First-principles data

GGA-PBEsol predicts that C2HfSi (space group No. 156) (biaxially strained by +1.6% in the (0001) plane, cell otherwise fixed) has a mean distance to the nearest neighbour of 1.962 Å, a shortest distance from C to its first shell of neighbours of 1.858 Å and a longest distance from C to its first shell of neighbours of 2.249 Å.

r²SCAN gives C2HfTaV (space group No. 160) a bulk modulus of 224 GPa.

GGA-PBE gives OsSn2 (space group No. 225) an energy of formation of 0.24 eV/atom.

evGW0 from r2SCAN gives AsCsNa2 (space group No. 225) a least direct gap by evGW0 of 1.92 eV.